Sc16O15 (space group R-3m) / r2SCAN / electrons per atom (filled shells, Sc 3d) 1.7 / band centre from the Fermi level (filled shells, Sc 3d) -3.70 eV / electrons per atom (filled shells, O 2p) 5.0 / band centre from the Fermi level (filled shells, O 2p) -7.39 eV
Ta₂Fe₃Ge (space group No. 194) / r2SCAN / electrons per atom (filled shells, Ta 5d) 4.1 / band centre from the Fermi level (filled shells, Ta 5d) -2.53 eV / electrons per atom (filled shells, Fe 3d) 6.8 / band centre from the Fermi level (filled shells, Fe 3d) -2.76 eV / electrons per atom (filled shells, Ge 4s) 1.3 / band centre from the Fermi level (filled shells, Ge 4s) -10.17 eV
Pd₉AuAl₂ (space group No. 123) / r2SCAN / electrons per atom (filled shells, Pd 4d) 9.3 / band centre from the Fermi level (filled shells, Pd 4d) -2.71 eV / electrons per atom (filled shells, Au 5d) 9.7 / band centre from the Fermi level (filled shells, Au 5d) -4.27 eV / electrons per atom (filled shells, Al 3p) 1.9 / band centre from the Fermi level (filled shells, Al 3p) -3.96 eV
VSe (space group No. 194) / r2SCAN / electrons per atom (filled shells, V 3d) 3.8 / band centre from the valence band top (filled shells, V 3d) -1.33 eV / electrons per atom (filled shells, Se 4p) 4.8 / band centre from the valence band top (filled shells, Se 4p) -3.96 eV
CsY(SeO₃)₂ (space group No. 205) / r2SCAN / electrons per atom (filled shells, O 2p) 4.9 / band centre from the valence band top (filled shells, O 2p) -2.66 eV
Sr₃Al₂SnSi (space group No. 44) / r2SCAN / electrons per atom (filled shells, Si 3p) 3.7 / band centre from the Fermi level (filled shells, Si 3p) -2.05 eV
C8H24MnN2Se10Sn4 (space group I-4) / r2SCAN+rVV10 / electrons per atom (filled shells, Sn 5s) 1.2 / band centre from the valence band top (filled shells, Sn 5s) -8.43 eV / electrons per atom (filled shells, Sn 5p) 1.6 / band centre from the valence band top (filled shells, Sn 5p) -3.49 eV / electrons per atom (filled shells, C 2p) 3.1 / band centre from the valence band top (filled shells, C 2p) -6.69 eV
Cs3K2TcO6 (space group C2/m) / r2SCAN / electrons per atom (filled shells, Cs 5p) 5.9 / band centre from the valence band top (filled shells, Cs 5p) -7.94 eV / electrons per atom (filled shells, K 3p) 6.0 / band centre from the valence band top (filled shells, K 3p) -12.38 eV / electrons per atom (filled shells, Tc 4d) 4.2 / band centre from the valence band top (filled shells, Tc 4d) -4.10 eV